Simulation summary

1. Hg3SnSe2Te2 in P4mm: DFT (r2SCAN) volume of the unit cell 217.0 Å³, number of atoms in the cell 8
2. Hf₂NiS₄ in Cm: hybrid DFT (HSE06) volume of the unit cell (14 atoms) 267.0 Å³, volume per atom 19.07 Å³
3. ScV2CoH6 in Amm2: DFT (LDA) volume of the unit cell (20 atoms) 140.7 Å³
4. BeCdSi2As4 in I-4: DFT-PBEsol volume of the unit cell (Z = 2) 337.7 Å³
5. Ga₇AlN₂As₆ in R3: GFN1-xTB (tight binding) volume of the unit cell (hexagonal axes, 48 atoms) 903.8 Å³
6. Zr₃Ti₃Ge₂P in P6̄2m: MACE-MPA-0 (machine-learned potential) volume of the unit cell 157.5 Å³, number of atoms in the cell 9
7. Li8V9O12(AsO4)7 in P1: r²SCAN+U volume of the unit cell (Z = 1) 726.4 Å³
8. BaIr₂Ni in R3̄m: MS-B86bl volume of the unit cell (hexagonal axes, Z = 3) 274.8 Å³, volume per atom 22.90 Å³